| Formula | Space group | Case | Functional | Remark | Result |
|---|---|---|---|---|---|
| Bi2IBr5 | P1 | - | rVV10 | doubtful | directionally averaged hole effective mass (harmonic mean) 1.635 m0 |
| orthorhombic ytterbium silver antimonide YbAgSb | Pnma, No. 62 | - | DFT (r2SCAN) | - | N(E_F) 0.31 per eV per atom |
| rhombohedral potassium neodymium sulfide KNdS2 | R-3m, No. 166 | sulfur vacancy (V_{S}), defect formation energy minimized over growth conditions | r2SCAN+rVV10 with HSE06 band edges | further charges may be stable | formation energy (charge +2, Fermi level at VBM) -3.51 eV; formation energy (charge +1, Fermi level at VBM) -1.62 eV; formation energy (charge 0, Fermi level at VBM) 1.30 eV |
| tetragonal BeZn2GeP2Se2 | P-4m2, No. 115 | - | hybrid DFT (HSE06) | - | theoretical energy gap 1.69 eV |